SrPdIrO₆ (strontium palladium iridium oxide) (P-31c, trigonal) | r2SCAN | energy of formation -1.26 eV per atom
Li₂CuTaS₄ (lithium copper tantalum sulfide) (Pmn2₁, orthorhombic) | r2SCAN | energy above hull 41 meV/atom | cohesive energy 4.48 eV/atom | density 3.89 g/cm³ | formation energy with spin-orbit coupling -1.123 eV/atom
GaAgGeO₄ (I-4, tetragonal) | r2SCAN | field gradient Vzz (Ge) 0.35 ×10²¹ V/m² | field gradient's asymmetry (Ge) 0.00 | quadrupole coupling size (Ge) 1.67 MHz | highest NQR line (Ge) 0.278 MHz | field gradient Vzz (O) 9.14 ×10²¹ V/m² | field gradient's asymmetry (O) 0.78
WSrON₂ (P1, triclinic), N vacancy (V_N), site 1a at 0.26 0.71 0.74, in equilibrium with the phases into which the crystal would decompose | r2SCAN with HSE06 band edges (remark: further charges may be stable) | formation energy with Fermi level at valence band top (charge +3) -2.23 eV | formation energy with Fermi level at valence band top (charge +2) -1.23 eV | formation energy with Fermi level at valence band top (charge +1) -0.21 eV | formation energy with Fermi level at valence band top (charge 0) 1.20 eV
ZnPb₄S₄Te (I4/m, tetragonal) | mBEEF (remark: doubtful: it includes the strain energy of another functional's geometry) | energy of formation -0.44 eV per atom
CuNiZrTe₃ (copper nickel zirconium telluride) (C2/m, monoclinic) | r2SCAN | volume 24.8 Å³ per atom
tin selenide monolayer supported on zinc(0001) | r2SCAN+rVV10 | unrelaxed work of separation 0.570 J/m² | spacing 3.021 Å | work function of the contact 4.259 eV | change of vacuum level on adding the sheet -0.206 eV
Mg₄ZnO₅ (magnesium zinc oxide) (R-3m, rhombohedral) | MACE-MPA-0 (machine-learned potential) | energy of formation -2.55 eV per atom
La2AuTe (R-3m) | r2SCAN+rVV10 | energy above hull 83 meV/atom | cohesive energy 4.97 eV/atom | density 7.80 g/cm³ | formation energy with spin-orbit coupling -1.289 eV/atom
AlYPAs (P3m1, trigonal) | r2SCAN (remark: without LO-TO splitting) | top optical phonon 430 cm⁻¹
TaCoB (tantalum cobalt boride) (Pnma, orthorhombic) | r2SCAN | bulk modulus 292 GPa
Cr₂NiSi₂O₈ (P2₁/c, monoclinic) | r2SCAN+U | density 4.28 g/cm³ | energy above competing phases 58 meV/atom
Ta₄Ni₃ intermetallic (P6/mmm, hexagonal) | HSE06 | density of states within about 0.2 eV of the Fermi level 0.660 states/eV per atom
B6C (R-3m), Ga substituting for B (next to 1 C), 1 in 48 | SCAN+rVV10 (remark: doubtful: it includes the strain energy of another functional's geometry) | substitution energy 3.72 eV
Cr₃NiAs₄ (chromium nickel arsenide) (P2/m, monoclinic) | r2SCAN | volume 16.2 Å³ per atom
Zr₄CuSi₄ (zirconium copper silicide) (C2/m, monoclinic) | r2SCAN | elastic constant (C11) 335 GPa | elastic constant (C12) 81.3 GPa | elastic constant (C13) 57.8 GPa | elastic constant (C22) 248 GPa | elastic constant (C23) 102 GPa | elastic constant (C33) 290 GPa